According to MACE-MPA-0 (machine-learned potential), a (110)-oriented surface of AuAl8 [I4/mmm] (12.0 Å thick film) has an E_surf of 0.9 J m-2. According to r2SCAN+D3(BJ)-ATM, BiAlPAs [R3m] has a near-Fermi-level density of states (DOS, window half-width ≈ 0.2 eV) of 0.271 states/eV per atom.